Crystal	Space group	System	Method	Remark	a-axis lattice thermal conductivity [W/(m K)]	LTC along the b-axis [W/(m K)]	κL,c [W/(m K)]
HgGeTe	P3m1	at 300 K	r²SCAN+rVV10	metallic, and in good metals electrons carry most of the heat; the lattice part leaves out scattering by electrons, so may be too high	1.1	1.1	0.80
Sr2CuTeO6	I4/m	at 300 K	r²SCAN	-	2.9	2.9	2.3